Simulation summary

VO2 (Pnma) was studied in r2SCAN+U, where its Curie temperature equals 161 K, its mean field temperature equals 251 K, its Curie Weiss temperature equals 251 K, its magnon bandwidth equals 240 meV, its spin wave stiffness equals 216 meV Å² and its exchange stiffness equals 1.9 pJ/m. As measured, VO2 (rutile, P42/mnm) has a Curie-Weiss temperature of -720 K (magnetic susceptibility).

NaAc2WO6 (R-3, No. 148) was studied in r2SCAN+U, where its Curie temperature equals 9.1 K, its mean field temperature equals 12 K, its Curie Weiss temperature equals 12 K, its magnon bandwidth equals 8.0 meV, its spin wave stiffness equals 33 meV Å² and its exchange stiffness equals 0.10 pJ/m.